Crystal  Space group  System  Functional  Remark  Mean density of states in a window of roughly ±0.4 eV centred on E_F [states/eV per atom]
PdAgCuS4  Imma  -  DFT (r2SCAN)  -  0.438
AlWO₄  Cmmm  Sc incorporated on the W sublattice (Sc_W), 1 out of 4  MS1  doubtful: the average over energy may be far from the value at the Fermi level itself, and can even change the other way  0.121